P63/mmc Zr3Al3C5(0001) on P63mc ZnO(0001)A by r²SCAN+rVV10 => minimum interfacial distance 1.85 Å, interface dipole 0.729 eV